Simulation summary

1. VMoPt4 (Pmmm): r2SCAN avg. Bader charge (V) 1.30 e, avg. Bader charge (Mo) 1.09 e, avg. Bader charge (Pt) -0.60 e
2. Re3N (P-6m2): r²SCAN+rVV10 theoretical band gap 0.00 eV
3. technetium tribromide (Pmmn): r²SCAN+rVV10 4d-projected electron count per Tc site in the occupied bands 5.7, centroid of the occupied Tc 4d PDOS (E_VBM = 0) -2.69 eV, 4p-projected electron count per Br site in the occupied bands 5.2, centroid of the occupied Br 4p PDOS (E_VBM = 0) -3.76 eV
4. FeIr₂Al₈ (Immm): r2SCAN V_zz(Fe) -3.44 ×10²¹ V/m², η of the EFG at Fe 0.13